Calculated properties

r2SCAN meta-GGA predicts that MnHfTe in P4/nmm has a unit-cell volume of 137.8 Å³ and a number of formula units Z of 2.